{"formula": "ZnP4", "sg": "P41212, #92", "xc": "r2SCAN+SOC", "remark": "The undoped crystal's own electrons and holes change the coefficient by 10 μV/K or more up to 10¹⁸ per cm³ at 900 K, and the second set's often at heavier doping and lower temperature too. Those values hang on the gap, and on giving electrons and holes the same relaxation time. r2SCAN usually makes a gap too narrow. HSE06 gives these bands a gap of 1.55 eV", "σa/τ (undoped, 600 K) [×10¹⁸ per Ω m s]": 0.00034, "σa/τ (undoped, 900 K) [×10¹⁸ per Ω m s]": 0.023, "intrinsic σ/τ along c at 600 K [×10¹⁸ per Ω m s]": 0.00025, "intrinsic σ/τ along c at 900 K [×10¹⁸ per Ω m s]": 0.015}
{"formula": "gallium arsenide (111)B on an YCuS2(001) substrate, fit 2", "xc": "r2SCAN+rVV10", "interfacial work of separation [J m-2]": 0.565, "minimum distance across the interface d_min [Å]": 2.28, "dipole-induced potential shift at the interface [eV]": 0.269}
{"formula": "pyrochlore Gd2Ru2O7", "xc": "r2SCAN meta-GGA", "average linear thermal expansion coefficient at 300 K [ppm/°C]": 7.6, "average linear thermal expansion coefficient between 300 and 1000 K [ppm/°C]": 8.8, "full-QHA average linear expansion coefficient α at 300 K [ppm/°C]": 7.9, "thermodynamic Gruneisen parameter (300 K)": 1.70, "rate of pressure rise with temperature at constant volume at 300 K [MPa/K]": 4.6, "zero-point lattice expansion ΔV/V [% of volume]": 0.64}
{"formula": "rock-salt InN", "sg": "Fm-3m", "xc": "r2SCAN meta-GGA", "average electron effective mass [m_0]": 0.10, "experiment": "InN (wurtzite, P63mc): electron mass 0.07 m_e (band-edge, recommended value)"}
{"formula": "CsIrSe2", "sg": "R-3m, #166", "xc": "DD-RSH-CAM", "calculated E_gap [eV]": 2.11}
{"formula": "LiPuRuRh", "sg": "F-43m", "xc": "r2SCAN meta-GGA", "unscreened Drude plasma frequency ħω_p [eV]": 3.11, "energy of the lowest-lying plasmon [eV]": 12.12, "solar absorptance αs (opaque) [%]": 42, "visible light transmittance of a 10 nm film [%]": 13, "average imaginary part of the interband relative permittivity (800–2500 nm)": 38}
{"formula": "CsMnGa2(PO4)3·2H2O", "sg": "C2/c, #15", "xc": "r2SCAN+U", "total magnetic moment per atom [μB per atom]": 0.20}
{"formula": "Ag3O2(CO3)2", "sg": "P21/c, #14", "xc": "r2SCAN meta-GGA", "average Bader charge of Ag [e]": 1.20, "average Bader charge of C [e]": 2.38, "average Bader charge of O [e]": -1.04}